r²SCAN predicts that Ni2Sb3 (R-3c) has an absorption of a small sphere in water (400 to 700 nm) of 12 μm²/μm³ and an absorption of a small sphere in water (700 to 1350 nm) of 3.6 μm²/μm³.
r²SCAN predicts that the (100) facet of Sc2ZrCu (P4/mmm) (terminated by a half layer of Sc, with ZrCu beneath) has a tensile surface stress averaged over directions of 1.0 N/m.
r2SCAN+rVV10 gives Fr2NaGdI6 (Fm-3m) a site moments (Gd) of 7.00 μB.
evGW0@r2SCAN gives Mg2SnZnSe4 (C2/m) a calculated band gap of 0.65 eV.
HSE06 gives Fe3(AsO4)2(O2)4 (P1) a sizes of the largest moments within atomic spheres (O) of 0.56 μB.
r²SCAN predicts that Zn2Ti3O8 (R-3m) has a distance to the next valence band of 0.17 eV.
SOGGA11 gives W2Nb2GeSi7 (P4mm) a formation energy of -0.25 eV per atom.
HSE06 gives Ca2GeO4 (Pnma) a static dielectric constant of 7.8.
r²SCAN predicts that LaHfCo6B4 (Pmmm) has a bulk modulus of 217 GPa.
r²SCAN gives Li2PdH4 (I4/mmm) a formation energy of -0.34 eV per atom.
r²SCAN gives LaRhGa6 (P4/mmm) an interband ε2 (3 eV) of 18 and an interband ε2 (5 eV) of 8.8.
r²SCAN gives HfFeP (Pnma) a states at the Fermi level of 0.39 per eV per atom.
r2SCAN+rVV10 shifted to the HSE06 gap predicts that Li2PdI6 (P-31m) has a calculated onset above band gap of 0.15 eV, an onset of direct absorption at 10 per μm of 1.39 eV, a direct absorption at 589 nm of 43 per μm and an efficiency of an ideal solar cell 0.5 μm thick by direct absorption of 28.9 %.
r2SCAN+rVV10 gives P63/mmc Pt2Si3(0001) on P63/mmc Mo2GaC(0001) a work of separation of 4.20 J/m², a shortest distance across of 2.42 Å and a contact potential of 0.0462 eV.
HSE06 gives CaLaMnNbO6 (Pc) a sizes of the largest moments within atomic spheres (Mn) of 4.00 μB.
r²SCAN predicts that La2Pt4In3Ge (P-4m2) has a colour CIELAB (L*) of 77, a colour CIELAB (a*) of 1, a colour CIELAB (b*) of 10 and a colour CIELAB (C*) of 10.
r²SCAN predicts that La2Pd4GeSb3 (P-4m2) has an interband ε2 (0.5 eV) of 53, an interband ε2 (0.75 eV) of 36, an interband ε2 (1 eV) of 27, an interband ε2 (1.25 eV) of 18, an interband ε2 (1.5 eV) of 15 and an interband ε2 (2 eV) of 16.
r2SCAN with HSE06 band edges gives a potassium-on-barium substitution (KBa) in BaAs2O6 (C2/c) (in the growth environment that most promotes this defect) (remark: further charges may be stable) a formation energy with Fermi level in mid gap of 0.34 eV.
r2SCAN+rVV10 with HSE06 band edges gives a Ti2AlN(0001)/BaAl2O4(0001) stack (remark: this method failed a lab check: a barrier's change between two metals on one substrate) an electron barrier of 1.06 eV and a hole barrier of 4.57 eV.
r²SCAN gives Zn2Sn3O8 (C2/m) a strongest infrared line of 423 cm-1, a strongest infrared line's intensity of 1385 km/mol, a total infrared intensity of 7834 km/mol and a highest polar longitudinal frequency of 690 cm-1.
r²SCAN gives the (24-1) facet of Sc6Zr2N (C2/c) a work function of 3.52 eV.
r²SCAN gives GaAl3As4 (P-43m) (-3% biaxial strain in the (001) plane) a volume of 22.1 Å³ per atom.
LDA gives Al4AsSbBi2 (P2/m) (at 2 GPa) a density of states within about 0.2 eV of the Fermi level of 0.425 states/eV per atom.
SevenNet-l3i5 (machine-learned potential) predicts that Hf2Zn2Ga (P4/mbm) has a shear modulus (Hill average) of 30.33 GPa, a Young's modulus (Hill average) of 84.04 GPa, an elastic constant C11 of 143.6 GPa, an elastic constant C12 of 132.9 GPa, an elastic constant C13 of 95.71 GPa and an elastic constant C33 of 165.4 GPa.
r²SCAN gives In5Te (Cm) a nearest neighbours (In–In) of 3.01 Å and a nearest neighbours (In–Te) of 3.05 Å.
r²SCAN predicts that a neutral tin-on-silicon antisite (SnSi) (site 2 of 2) in SnGe9Si2 (Cm) (calculated in a cell of 36 atoms) has a mean outward shift of the defect site's first shell of neighbours of 0.167 Å and a largest shift of a host atom of 0.178 Å.
r²SCAN predicts that NaLi3MnH6 (R-3m) has an electron density of states mass of 4.7 m_e, an effective density of conduction states at 300 K of 2.6e+20 per cm³, a distance to the next conduction band of its spin of 1.05 eV, a hole mass of 48 m_e, a hole density of states mass of 33 m_e and an effective density of valence states at 300 K of 4.8e+21 per cm³.
r2SCAN+rVV10 predicts that Fr3Ca2At2Br5 (I4/mmm) has a mean Bader basin volume (Fr) of 44.9 Å³, a mean Bader basin volume (Ca) of 13.6 Å³, a mean Bader basin volume (At) of 65.0 Å³ and a mean Bader basin volume (Br) of 40.4 Å³.
r²SCAN gives Co2AgCu (R3m) a density of states within about 0.2 eV of the Fermi level of 0.527 states/eV per atom, a mean Fermi velocity of 5.306 10⁵ m/s, a spin polarisation near the Fermi level of -49.07 % and a largest spin moment on one atom of 1.968 μB.
r2SCAN+U predicts that PrCrTeO6 (P-31c) (600 K) has a median free path (heat carriers) of 9.8 nm, a median speed (heat carriers) of 2.7 km/s and a median lifetime (heat carriers) of 4.0 ps.
r²SCAN gives CeNiAl (P-62m) a shear modulus of 42.4 GPa, a Young's modulus of 111 GPa, a Poisson ratio of 0.31, a density of 6.84 g/cm³, a hydrostatic bulk modulus of 93.3 GPa and a universal anisotropy index of 0.79.
r2SCAN+rVV10 predicts that K5IBr4 (I4/mmm) has an electrons per atom (filled shells, K 3p) of 6.0, a band centre from the valence band top (filled shells, K 3p) of -11.94 eV, an electrons per atom (filled shells, I 5p) of 5.7, a band centre from the valence band top (filled shells, I 5p) of -0.53 eV, an electrons per atom (filled shells, Br 4p) of 5.8 and a band centre from the valence band top (filled shells, Br 4p) of -0.91 eV.